Computed values

Calculations on cinnabar-type mercuric selenide (shear strain of +2.4% between the [11-20] and [1-100] directions) with DD-r2SCANH yield a strong optical absorption onset E_onset at 10 μm⁻¹ of 2.633 eV, a spectral reflectance at 589 nm of 31.68 %, a n(589 nm) of 3.570, an Im(ñ) at 589 nm of 0.133, a n(193 nm) of 1.202 and an Im(ñ) at 193 nm of 2.025. In the lab, unstrained HgSe (F-43m) shows a refractive index of 3.46 (at 589 nm).
Calculations on IrAsTe [P213] with HSE06 yield a strong optical absorption onset E_onset at 10 μm⁻¹ of 2.460 eV, a spectral reflectance at 589 nm of 39.51 %, a n(589 nm) of 4.383, an Im(ñ) at 589 nm of 0.083, a n(193 nm) of 2.074 and an Im(ñ) at 193 nm of 2.553.